formula	symmetry	method	adsorption energy of NH3 on a metal or metalloid ion [eV]
SnVO4 (010) surface	Cmmm, no. 65	r2SCAN+U	-1.20